First-principles data

We ran r²SCAN+U on RbFeF4 [Pmmn] and found that its current spin polarization P (maximized over direction) is 0.00 %, its maximum altermagnetic spin splitting is 0.00 eV, its average altermagnetic (AM) splitting of opposite-spin bands is 0.000 eV and its E(lowest non-altermagnetic order) − E(lowest altermagnetic order) is -0.5 meV per magnetic atom.
We ran r²SCAN+U on Fe2VO5 [Cmc21] (remark: not an altermagnet) and found that its current spin polarization P (maximized over direction) is 0.00 %, its maximum altermagnetic spin splitting is 0.00 eV and its average altermagnetic (AM) splitting of opposite-spin bands is 0.000 eV.